BaRh3Sn2 (space group P6/mmm), -3% biaxial strain in the (11-20) plane | MS0 (remark: doubtful) | density of states within about 0.2 eV of the Fermi level 0.288 states/eV per atom
Sc2Be2C2S (space group P63/mmc, hexagonal), (20-21) face | DFT-r2SCAN (remark: may be polar) | surface energy 1.43 J/m2